Calculated properties

| Formula | Symmetry | Theory | Result |
|---|---|---|---|
| Mn2SiSe4 | #62 | r²SCAN | Mn-projected mean phonon frequency 129 cm-1; Si-projected mean phonon frequency 357 cm-1; Se-projected mean phonon frequency 142 cm-1 |
| KV5S8 | Cm | r²SCAN | mean phonon frequency 234 cm-1; Debye temperature θD from the average phonon frequency 448 K; max. phononic bandgap width 0 cm-1; phonon zero-point energy EZP 43.5 meV atom⁻¹; specific isochoric heat capacity cv at T = 298 K 0.565 J/(g K) |
| AuGeAs | #5 | r²SCAN | Au-projected mean phonon frequency 104 cm-1; Ge-projected mean phonon frequency 191 cm-1; As-projected mean phonon frequency 192 cm-1 |
| GaSnO(BO3) | #62 | r²SCAN | Ga-projected mean phonon frequency 235 cm-1; Sn-projected mean phonon frequency 132 cm-1; B-projected mean phonon frequency 892 cm-1; O-projected mean phonon frequency 503 cm-1 |
| TlTeF5 | #62 | r2SCAN+rVV10 | Tl-projected mean phonon frequency 48 cm-1; Te-projected mean phonon frequency 186 cm-1; F-projected mean phonon frequency 270 cm-1 |
| Rb2Nb3Cl9 | #12 | r2SCAN+rVV10 | Rb-projected mean phonon frequency 73 cm-1; Nb-projected mean phonon frequency 214 cm-1; Cl-projected mean phonon frequency 194 cm-1 |
| Er3NiGaS7 | #173 | r²SCAN | Er-projected mean phonon frequency 98 cm-1; Ni-projected mean phonon frequency 155 cm-1; Ga-projected mean phonon frequency 193 cm-1; S-projected mean phonon frequency 249 cm-1 |
| CsGdHgSe3 | #63 | r2SCAN+rVV10 | Cs-projected mean phonon frequency 56 cm-1; Gd-projected mean phonon frequency 95 cm-1; Hg-projected mean phonon frequency 68 cm-1; Se-projected mean phonon frequency 132 cm-1 |